DFT results

When B2 Cs2 La1 Li1 O6 [Pbcm] is calculated with r2SCAN, the hole effective mass along the a axis is 2.0 m0, the effective hole mass parallel to b is 4.0 m0 and the effective mass of holes in the c direction is 5.4 m0.
When Be1 P4 Si2 Zn1 [I-4] is calculated with HSE06, the volume is 17.8 Å³ per atom.